DFT results

Formula & Symmetry & Functional & Remark & Result \\
\hline
BaTiO3/K0.5Ag0.5Nb0.25Sb0.75O3 on BaTiO3(001) & - & a dielectric-dependent hybrid with spin–orbit coupling & this method failed a lab check: barrier for electrons & CBO (K$_{0.5}$Ag$_{0.5}$Nb$_{0.25}$Sb$_{0.75}$O$_3$ relative to BaTiO$_3$) -0.653 eV \\
ScMgRh & I4mm & r2SCAN & - & first-neighbor distance r(Sc–Rh) 2.69 Å; first-neighbor distance r(Mg–Rh) 2.76 Å \\